{"compound": "C2/m NbSb2 (20-1) on top of F-43m ZnS (110)", "method": "r2SCAN+rVV10", "remark": "this method failed a lab check: work of separation", "work of separation [J/m²]": 0.484}
{"compound": "R-3m CdCl2 (0001) on top of Cmc21 Al4CO4 (110)", "method": "r2SCAN+rVV10", "work of separation [J/m²]": 0.346, "shortest distance across [Å]": 2.19, "interface dipole [eV]": -0.440}
{"compound": "Pm-3m LaSn3 (100) on top of Pnnm Zr2Se (010)", "method": "r2SCAN+rVV10", "work of separation [J/m²]": 2.22, "shortest distance across [Å]": 2.90, "contact potential [eV]": 0.77}
{"compound": "F-43m GaSb(100) on P4/nmm SnO(001)", "method": "r2SCAN+rVV10", "work of separation [J/m²]": 0.253, "shortest distance across [Å]": 2.96, "interface dipole [eV]": 0.447}